HgLiCsSe$_{2}$ (I$\bar{4}$m2) by r2SCAN+rVV10 -> formation energy per atom -1.06 eV/atom
Ag$_{2}$SiSe$_{3}$ (P2$_{1}$/c) by r2SCAN+SOC (remark: The undoped crystal's own electrons and holes change the coefficient by 10 μV/K or more up to 10¹⁸ per cm³ at 900 K, and the second set's often at heavier doping and lower temperature too. Those values hang on the gap, and on giving electrons and holes the same relaxation time. r2SCAN usually makes a gap too narrow. HSE06 gives these bands a gap of 1.68 eV) -> electrical conductivity per relaxation time σ/τ of the undoped material at 900 K 0.0083 ×10¹⁸ per Ω m s